First-principles data

When CaNiAl3 [I4mm] is calculated with DFT (r2SCAN), the imaginary part of the interband dielectric function at 3 eV is 14 and the imaginary part of the interband dielectric function at 5 eV is 6.0.
When tetragonal Ca$_2$RhPd$_3$Sb$_4$ [P$\bar{4}$m2, tetragonal] is calculated with DFT (r2SCAN), the imaginary part of the interband dielectric function at 0.5 eV is 84, the imaginary part of the interband dielectric function at 0.75 eV is 48, the imaginary part of the interband dielectric function at 1 eV is 29, the imaginary part of the interband dielectric function at 1.25 eV is 20, the imaginary part of the interband dielectric function at 1.5 eV is 14 and the imaginary part of the interband dielectric function at 2 eV is 8.1.